Simulation summary

HSE06 run on ZnBeSi2N4 (space group #7) finished: volume of the unit cell (Z = 2) = 148.5 Å³, volume per atom = 9.280 Å³